First-principles data

| crystal | symmetry | theory | result |
|---|---|---|---|
| Cu2Al2SO3 | Pm | r2SCAN | unit cell volume 89.84 Å³; number of atoms in the cell 8; volume per atom 11.23 Å³ |
| NbNi3 | Pmmn | r2SCAN | unit cell volume (8 atoms) 96.32 Å³; volume per atom 12.04 Å³ |
| Co4Pd | I4/mmm | MEAM (force field) | unit cell volume 118.5 Å³; number of atoms in the cell 10 |
| Li2BC9 | Amm2 | r2SCAN | unit cell volume (24 atoms) 204.7 Å³; volume per atom 8.530 Å³ |